- PtOs$_{3}$CaSb$_{12}$ (R$\bar{3}$, rhombohedral): r²SCAN magnetic moment per formula unit 0.00 μB
- TaW2ReSe8 (Pmm2): HSE06+D3(BJ) magnetic moment per formula unit 0.40 μB